Calculations on NiAl₂O₄ in P4₁22 with r2SCAN+U yield a unit cell volume of 259.8 Å³ and a number of formula units Z of 4.